We ran EAM (force field) on MoNi₃ (#194) and found that its unit cell volume (8 atoms) is 95.21 Å³ and its volume per atom is 11.90 Å³. We ran HSEsol on Mg₂AgAu₄ (#139) and found that its cell volume V is 256.7 Å³, its number of formula units Z is 2 and its volume per atom is 18.34 Å³. When ZrMoIr₂Si₂ (#26) is calculated with PBEsol, the volume of the conventional unit cell is 177.6 Å³ and the number of formula units Z is 2. When In4N3As (P3m1) is calculated with LDA, the unit cell volume (Z = 1) is 139.3 Å³. We ran r²SCAN on thortveitite-type Sc₂Ge₂O₇ (#12) and found that its conventional cell volume (Z = 2) is 274.3 Å³. We ran PET-MAD-S 1.6 (machine-learned potential) on K₄SeTe (#123) and found that its conventional cell volume is 246.9 Å³ and its number of formula units Z is 1. We ran PBE on Tb2O2Se (P-3m1) and found that its cell volume is 89.10 Å³ and its number of atoms in the cell is 5. When Mg₅Cd₃Se₈ (#16) is calculated with PBEsol, the conventional cell volume is 430.3 Å³ and the number of formula units Z is 1.